Crystal & Space group & System & Functional & Curie temperature from linear response [K] \\
\hline
VO2 & Pca2_1 & transition: Curie & PBE+U linear response, Monte Carlo & 230 \\
BiCuCr2O6 & Imm2 & transition: Curie & r2SCAN linear response, Monte Carlo & 405 \\